Task: estimate the LDA result for the (1 1 0) TiSnS₄ surface [Imma, no. 74] (slab thickness = 5.0 Å).
Answer: surface IP 6.1 eV

Task: estimate the r²SCAN result for Ca₂Au₃Al₄Si₂ [Cmmm, no. 65].
Answer: V_zz(Ca) 1.24 ×10²¹ V/m², EFG asymmetry parameter η at the Ca site 0.33, magnitude of the Ca quadrupole coupling constant 1.23 MHz, highest pure quadrupole resonance frequency of calcium 0.260 MHz and V_zz(Si) 2.09 ×10²¹ V/m²

Q: What does PBEsol give for Y₅Co₄Cu [P4/mmm, no. 123] (in the Sc₅Co₄Cu lattice)?
A: The lowest zone-centre optic mode frequency (negative when imaginary) is 55.56 cm^-1.

Q: What does r²SCAN give for MgZnGa₅ [P4/mmm, no. 123]?
A: The rigidity modulus is 10.1 GPa, the Young's modulus (Y) is 28.6 GPa, the Poisson ratio is 0.42, the mass density is 5.78 g cm⁻³, the bulk modulus under hydrostatic loading is 59.7 GPa and the universal anisotropy index A^U is 4.2.

Task: estimate the r²SCAN+rVV10 result for Ba3MnS5 [I4/mcm].
Answer: first-order pressure coefficient of the electronic gap -13.7 meV/GPa, calculated change in band gap per unit volumetric strain 0.61 eV, calculated slope of the minimum direct gap vs. ln(V/V_0) 0.77 eV, slope of ln(magnetic moment) vs. ln(volume) 0.32 and bulk modulus under hydrostatic loading 44.4 GPa

Q: What does r²SCAN+rVV10 give for C₂₈H₁₈N₆ [P1̄, no. 2]?
A: The shortest H–N distance is 1.02 angstrom, the shortest C–H distance is 1.08 angstrom, the shortest C–N distance is 1.16 angstrom and the distance between nearest carbon atoms is 1.36 angstrom.

Task: estimate the r²SCAN result for Ca2Ta2O6F [Fd-3m].
Answer: CIELAB lightness L* 41, a* (CIELAB colour) 0.00, b* -5 and CIELAB chroma C* 5

Task: estimate the r²SCAN result for AgZn2GaSe4 [Pm] (at 300 K).
Answer: single-grain lattice thermal conductivity κ_l (a axis, 100 nm grain) 0.87 W/mK, grain-interior phonon thermal conductivity parallel to b at 100 nm grain size 1.8 W/mK and grain-interior phonon thermal conductivity parallel to c at 100 nm grain size 1.1 W/mK